compound, symmetry, functional, remark, linear expansion coefficient α∥c at 300 K [ppm/K], experiment
hcp magnesium metal, "P6_3/mmc, hexagonal", GGA-PBE, doubtful, 28.51, "linear thermal expansion coefficient = 26 10⁻⁶/K (along c, 293 K)"
delafossite copper(I) gallium oxide, -, GGA-PBEsol, doubtful, 2.144, -